DFT results

Q: What does r²SCAN give for monoclinic MgPd2Au2 [C2/m]?
A: The average interband ε₂ between 800 and 2500 nm is 31.

Q: What does MACE-MPA-0 (machine-learned potential) give for Sr6AgIn [I4/mmm]?
A: The lowest zone-center optical phonon frequency (negative if imaginary) is 26.88 cm-1.